Compound & Case & Theory & Seebeck coefficient with 10¹⁹ electrons per cm³ at 900 K by AMSET [μV/K] & Peak power factor with electrons at 900 K by AMSET [μW/(cm K²)] & Peak power factor with electrons at 900 K by AMSET along the best axis [μW/(cm K²)] & Ratio of the best axis's peak power factor with electrons at 900 K by AMSET to the worst axis's at that doping & Peak figure of merit with electrons at 900 K for an assumed lattice \\
\hline
corundum-type indium oxide & temperature: 900, bands: hse06, carriers: electrons, doping: 19 & AMSET without the carriers' screening of phonons (r2SCAN's bands fitted to HSE06's, with spin-orbit coupling) & -229 & 3.1 & 3.1 & 1.0 & 0.22 \\